First-principles data

| compound | space group | method | mass density [g/cm^3] | energy relative to competing phases [meV atom⁻¹] | E_coh [eV/atom] | Fermi-level density of states [per eV per atom] |
|---|---|---|---|---|---|---|
| Sc₃RhC₄ | Immm | r²SCAN | 5.12 | -23 | 6.61 | 0.31 |